Calculated properties

When LuFeTeO₆ in P-31c, trigonal is calculated with r2SCAN+U, the nearest neighbours (Te–O) is 1.92 Å, the nearest neighbours (Fe–O) is 2.02 Å and the nearest neighbours (Lu–O) is 2.25 Å.
When Na₃Ce₂VSe₆ in C2/m, monoclinic is calculated with r2SCAN+rVV10, the nearest neighbours (V–Se) is 2.72 Å, the nearest neighbours (Ce–Se) is 2.90 Å and the nearest neighbours (Na–Se) is 2.94 Å.
When Cu₁₄AlSi in Amm2, orthorhombic is calculated with r²SCAN, the nearest neighbours (Cu–Cu) is 2.51 Å, the nearest neighbours (Cu–Si) is 2.52 Å and the nearest neighbours (Cu–Al) is 2.53 Å.
When NbS₂Cl₂ in C2/m, monoclinic is calculated with r2SCAN+rVV10, the nearest neighbours (S–S) is 2.01 Å, the nearest neighbours (Nb–S) is 2.48 Å and the nearest neighbours (Nb–Cl) is 2.57 Å.
When VZnAl₂ in I-4m2, tetragonal is calculated with r²SCAN, the nearest neighbours (V–Al) is 2.62 Å and the nearest neighbours (Zn–Al) is 2.62 Å.
When La6CuIn3 in Pnnm is calculated with r²SCAN, the nearest neighbours (La–Cu) is 2.68 Å and the nearest neighbours (La–In) is 3.10 Å.
We ran r²SCAN on BiTaO4 in P-1 and found that its nearest neighbours (Ta–O) is 1.88 Å and its nearest neighbours (Bi–O) is 2.17 Å.
When Sc₈Ge₃Te₄S in R-3m, rhombohedral is calculated with r²SCAN, the nearest neighbours (Sc–Ge) is 2.70 Å, the nearest neighbours (Sc–S) is 2.72 Å and the nearest neighbours (Sc–Te) is 2.97 Å.
When Fe4Pd15Zn in P4/mmm is calculated with r²SCAN, the nearest neighbours (Fe–Pd) is 2.68 Å, the nearest neighbours (Pd–Pd) is 2.72 Å and the nearest neighbours (Pd–Zn) is 2.73 Å.
We ran r²SCAN on HfCo₄Ge₂ in P4₂/mnm, tetragonal and found that its nearest neighbours (Co–Ge) is 2.36 Å and its nearest neighbours (Hf–Ge) is 2.82 Å.
When Cu2Ag5 in I4/mmm is calculated with r²SCAN, the nearest neighbours (Cu–Cu) is 2.46 Å, the nearest neighbours (Cu–Ag) is 2.69 Å and the nearest neighbours (Ag–Ag) is 2.87 Å.
When SrGe₂O₅ in C2/c, monoclinic is calculated with r²SCAN, the nearest neighbours (Ge–O) is 1.76 Å and the nearest neighbours (Sr–O) is 2.45 Å.
We ran r2SCAN+rVV10 on Cs₂Rh₃S₄ in Fmmm, orthorhombic and found that its nearest neighbours (Rh–S) is 2.33 Å and its nearest neighbours (Cs–S) is 3.53 Å.
When NpOF₃ in C2/m, monoclinic is calculated with r2SCAN+rVV10, the nearest neighbours (Np–O) is 1.83 Å and the nearest neighbours (Np–F) is 2.03 Å.
When AgCrF₆ in P-1, triclinic is calculated with r2SCAN+U, the nearest neighbours (Cr–F) is 1.78 Å and the nearest neighbours (Ag–F) is 2.10 Å.
When Hf₂Co₂Sn in Cmmm, orthorhombic is calculated with r²SCAN, the nearest neighbours (Co–Sn) is 2.54 Å and the nearest neighbours (Hf–Co) is 2.64 Å.
When Zr2Ir2BiSb in Pm is calculated with r²SCAN, the nearest neighbours (Zr–Ir) is 2.70 Å, the nearest neighbours (Ir–Sb) is 2.72 Å and the nearest neighbours (Ir–Bi) is 2.77 Å.
We ran r²SCAN on YAl₂CmO₆ in Imm2, orthorhombic and found that its nearest neighbours (Al–O) is 1.89 Å, its nearest neighbours (Y–O) is 2.26 Å and its nearest neighbours (Cm–O) is 2.31 Å.
When Sr₄PdTi₃O₁₂ in P-1, triclinic is calculated with r²SCAN, the nearest neighbours (Ti–O) is 1.94 Å, the nearest neighbours (Pd–O) is 1.98 Å and the nearest neighbours (Sr–O) is 2.60 Å.
We ran r²SCAN on CuAu II and found that its nearest neighbours (Cu–Cu) is 2.61 Å and its nearest neighbours (Cu–Au) is 2.67 Å.
We ran r2SCAN+U on Cu₃O₂(SO₄) in P2₁, monoclinic and found that its nearest neighbours (S–O) is 1.46 Å and its nearest neighbours (Cu–O) is 1.87 Å.
When KTl₃Co₂Cl₈ in P-3m1, trigonal is calculated with r2SCAN+U+rVV10, the nearest neighbours (Co–Cl) is 2.25 Å, the nearest neighbours (Tl–Cl) is 2.83 Å and the nearest neighbours (K–Cl) is 2.92 Å.
When Mg₂CuAg in P4/mmm, tetragonal is calculated with r²SCAN, the nearest neighbours (Mg–Cu) is 2.72 Å and the nearest neighbours (Mg–Ag) is 2.85 Å.
When KSrFeCmO₆ in F-43m, cubic is calculated with r2SCAN+U, the nearest neighbours (Fe–O) is 1.95 Å, the nearest neighbours (Cm–O) is 2.09 Å, the nearest neighbours (K–O) is 2.86 Å and the nearest neighbours (Sr–O) is 2.86 Å.